Simulation summary

Q: What does MACE-MPA-0 (machine-learned potential) give for ordered Cd0.2Hg0.8S (R3m, rhombohedral)?
A: The cell volume (hexagonal axes, 30 atoms) is 809.2 Å³.

Task: estimate the r2SCAN+U+rVV10 result for Ag2Cl8K3Mn (P-3m1, trigonal).
Answer: cell volume V (14 atoms) 378.8 Å³

Task: estimate the r2SCAN result for B19 PtTi.
Answer: cell volume V (4 atoms) 61.84 Å³

Q: What does r2SCAN+D3(BJ) give for O2SnZn (P4mm, tetragonal)?
A: The unit cell volume is 67.11 Å³ and the number of atoms in the cell is 4.

Q: What does r2SCAN give for Ce3NS3 (Pnma)?
A: The unit cell volume (28 atoms) is 650.7 Å³.

Task: estimate the PET-OMat-S (machine-learned potential) result for ordered CuGa0.5In0.5Se2 (I-4, tetragonal).
Answer: cell volume (16 atoms) 383.4 Å³ and volume per atom 23.96 Å³

Q: What does HSE06 give for O28U5Y9 (P-1, triclinic)?
A: The conventional cell volume (Z = 1) is 520.4 Å³.

Q: What does revPBE give for Yb2CdS4 (Fd-3m)?
A: The conventional cell volume (56 atoms) is 1448 Å³.